Computed values

Crystal; Symmetry; Case; Theory; Remark; Result
Bi2(SeO3)2(SeO4); C2/c; Se vacancy, site 8f at 0.13 0.43 0.47; HSE06; further charges may be stable; "(+1/+2) CTL above the VBM 0.06 eV; (+1/+2) CTL below the CBM 4.93 eV"
Li5La5Si4N12; P-4b2; Cr on Li's site, site 2c at 0 0.5 0; HSE06; -; "(+2/+3) CTL above the VBM 0.88 eV; (+2/+3) CTL below the CBM 2.66 eV; (+1/+2) CTL above the VBM 1.57 eV; (+1/+2) CTL below the CBM 1.97 eV; (0/+1) CTL above the VBM 2.40 eV; (0/+1) CTL below the CBM 1.14 eV"
GaS (gallium(II) sulfide); P-6m2, No. 187; substitutional Br on the S site, 2i, frac. coords. 2/3 1/3 0.15; HSE06; -; "(0/+1) CTL above the VBM 1.76 eV; (0/+1) CTL below the CBM 0.64 eV; (-1/0) CTL above the VBM 1.98 eV; (-1/0) CTL below the CBM 0.42 eV"
SrCuTeF; P4/nmm; F on Te's site; HSE06; -; "(-1/+1) CTL above the VBM 0.90 eV; (-1/+1) CTL below the CBM 1.65 eV; (-2/-1) CTL above the VBM 2.40 eV; (-2/-1) CTL below the CBM 0.14 eV; (-3/-2) CTL above the VBM 2.48 eV; (-3/-2) CTL below the CBM 0.06 eV"
MgAl2TiO6; R3; Ti on Al's site, site 3a at 0 0 0.21; DD-RSH-CAM; -; "(0/+1) CTL above the VBM 4.73 eV; (-1/0) CTL above the VBM 5.50 eV; (-1/0) CTL below the CBM 1.56 eV"
ZrP2S6; P42/m, No. 84; H interstitial; HSE06; -; "(-1/+1) CTL above the VBM 1.86 eV; (-1/+1) CTL below the CBM 0.64 eV"
Pr2O2Te (praseodymium oxytelluride); I4/mmm, No. 139; O vacancy defect; r2SCAN with HSE06 band edges; "further charges may be stable; 4f levels left out"; "(+1/+2) CTL above the VBM 0.73 eV; (+1/+2) CTL below the CBM 1.63 eV; (0/+1) CTL above the VBM 1.72 eV; (0/+1) CTL below the CBM 0.64 eV"
AgGa2AsSe2; I-4m2, No. 119; Se-on-As antisite defect; HSE06; -; "(0/+1) CTL above the VBM 0.90 eV; (0/+1) CTL below the CBM 0.01 eV"
BaAl2Te4 (barium aluminum telluride); P4/nbm, No. 125; Te-on-Al antisite defect, Wyckoff position 2d (0.75, 0.25, 0.5); HSE06; -; "(+1/+2) CTL above the VBM 0.03 eV; (+1/+2) CTL below the CBM 2.22 eV; (0/+1) CTL above the VBM 1.10 eV; (0/+1) CTL below the CBM 1.15 eV; (-1/0) CTL above the VBM 1.46 eV; (-1/0) CTL below the CBM 0.80 eV"
KCdSb; P4/nmm; Li on Cd's site; r2SCAN+rVV10 with HSE06 band edges; -; "(-1/0) CTL above the VBM 0.03 eV; (-1/0) CTL below the CBM 0.34 eV"
half-Heusler LiAlGe; -; Ge self-interstitial; r2SCAN with HSE06 band edges; further charges may be stable; "(+1/+2) CTL above the VBM 0.37 eV; (+1/+2) CTL below the CBM 0.05 eV; (0/+1) CTL above the VBM 0.40 eV; (0/+1) CTL below the CBM 0.01 eV"
InNbO4; C2/m; Nb vacancy; r2SCAN with HSE06 band edges; -; "(-5/-3) CTL above the VBM 3.02 eV; (-5/-3) CTL below the CBM 2.03 eV"